First-principles data

1. Ca8Mn15NiSb16 (space group Cm): r²SCAN+rVV10 enthalpy of formation -0.60 eV atom⁻¹
2. ScRh₂PtB (space group P4/mmm): DFT (LDA) enthalpy of formation -0.79 eV atom⁻¹
3. BaMoO3 (space group Cm): r²SCAN+U enthalpy of formation -2.54 eV atom⁻¹ [experimental value: BaMoO3 (Pm-3m): formation enthalpy = -1234 kJ/mol]
4. Sm₂PdO₄ (space group Cmce): DFT (r2SCAN) enthalpy of formation -2.85 eV atom⁻¹
5. MoPt₄ (space group I4/m): DFT (r2SCAN) enthalpy of formation -0.28 eV atom⁻¹
6. cubic Na₃SbSe₄: r²SCAN+rVV10 enthalpy of formation -0.88 eV atom⁻¹
7. Ba₂Ag₃Se₂Te₂ (space group I4/mmm): PET-MAD-S 1.6 (machine-learned potential) enthalpy of formation -0.90 eV atom⁻¹
8. Y₂PdPtAu₂Ag₂ (space group C222): DFT (r2SCAN) enthalpy of formation -0.66 eV atom⁻¹
9. Na₂CuNiF₆ (space group P2₁/c): r²SCAN+U enthalpy of formation -2.47 eV atom⁻¹
10. Na₂UF₈ (space group I4/mmm): DFT (r2SCAN) enthalpy of formation -3.35 eV atom⁻¹
11. CrNbO₄ (space group P-1): HSEsol enthalpy of formation -2.66 eV atom⁻¹
12. RaEuTa₂O₇ (space group Immm): DFT (r2SCAN) enthalpy of formation -3.29 eV atom⁻¹